Calculated properties

Q: What does revPBE give for SiSn in P63/mmc?
A: The unit cell volume is 93.02 Å³, the number of formula units Z is 2 and the volume per atom is 23.25 Å³.

Q: What does r2SCAN give for KIrF7 in R3?
A: The volume of the conventional unit cell (hexagonal axes, 27 atoms) is 415.5 Å³ and the volume per atom is 15.39 Å³.

Task: estimate the PBEsol result for YAsTe in P4/nmm.
Answer: unit cell volume 144.5 Å³, number of atoms in the cell 6 and volume per atom 24.09 Å³

Task: estimate the MACE-MPA-0 (machine-learned potential) result for GeSi3O8 in Immm.
Answer: volume of the unit cell (24 atoms) 203.8 Å³

Q: What does r2SCAN give for Na3Sm2(BO3)3 in C2?
A: The unit-cell volume (34 atoms) is 393.0 Å³ and the volume per atom is 11.56 Å³.

Q: What does r²SCAN+rVV10 give for PNTe in P-1?
A: The unit cell volume is 985.9 Å³ and the number of formula units Z is 16.

Q: What does PET-MAD-S 1.6 (machine-learned potential) give for InGaAl2Sb4 in P-4m2?
A: The volume of the conventional unit cell is 245.4 Å³ and the number of formula units Z is 1.

Task: estimate the SevenNet-l3i5 (machine-learned potential) result for hexagonal MnNiGe in P63/mmc.
Answer: unit cell volume 75.29 Å³ and number of atoms in the cell 6

Task: estimate the r2SCAN result for KAg3Cl5F in Amm2.
Answer: unit cell volume 484.1 Å³ and number of atoms in the cell 20

Task: estimate the RPBE result for intermetallic WPt3 in I4/mmm.
Answer: unit cell volume (8 atoms) 125.6 Å³ and volume per atom 15.70 Å³

Task: estimate the r2SCAN result for MnPtAs in F-43m.
Answer: unit-cell volume 215.2 Å³, number of atoms in the cell 12 and volume per atom 17.93 Å³

Task: estimate the r2SCAN result for Pr4Th6H6Se15 in P63/m.
Answer: volume of the unit cell 1380 Å³, number of atoms in the cell 62 and volume per atom 22.26 Å³

Task: estimate the EAM (force field) result for intermetallic TaAu2 in Immm (remark: doubtful: it relaxed to a cell whose proportions differ from the given one's by over 8%).
Answer: volume of the unit cell 107.4 Å³ and number of atoms in the cell 6

Q: What does r2SCAN give for NaRu(CO3)2 in R-3?
A: The unit cell volume (hexagonal axes, Z = 3) is 312.0 Å³.

Task: estimate the r2SCAN result for the calcium iron oxide CaFeO2 in P4/mmm.
Answer: volume of the unit cell (Z = 1) 49.00 Å³

Task: estimate the SevenNet-0 (machine-learned potential) result for SrNi2Sn2 in I4/mmm.
Answer: cell volume V (10 atoms) 218.0 Å³

Task: estimate the r2SCAN result for the zirconium molybdenum aluminum boride Zr3Mo2Al3B in P63/mcm.
Answer: unit cell volume 300.4 Å³ and number of atoms in the cell 18

Task: estimate the LAK result for tetragonal zircon BiVO4 in I41/amd.
Answer: conventional cell volume 353.5 Å³, number of atoms in the cell 24 and volume per atom 14.73 Å³

Task: estimate the r²SCAN+SOC result for intermetallic Ti2TaMo3 in Cmmm.
Answer: unit-cell volume (12 atoms) 192.5 Å³

Q: What does r²SCAN+rVV10 give for B1 HfN?
A: The unit cell volume is 91.40 Å³ and the number of formula units Z is 4.

Task: estimate the r2SCAN result for In4AlP3Sb2 in I-4m2.
Answer: unit-cell volume 563.9 Å³ and number of atoms in the cell 20

Task: estimate the r²SCAN+rVV10 result for K3TaTe3S in R3m.
Answer: cell volume V (hexagonal axes, 24 atoms) 863.3 Å³

Q: What does rev-vdW-DF2 give for the calcium tin nitride CaSn2N2 in R-3m?
A: The unit cell volume (hexagonal axes, 15 atoms) is 274.8 Å³.

Q: What does r2SCAN give for W2Si in P4/nmm?
A: The conventional cell volume (Z = 2) is 88.02 Å³ and the volume per atom is 14.67 Å³.